{"compound": "CsCl-type RuSi", "space_group": "Pm-3m", "method": "CHGNet 0.3.0 (machine-learned potential)", "volume of the unit cell [Å³]": 25.35, "number of formula units Z": 1}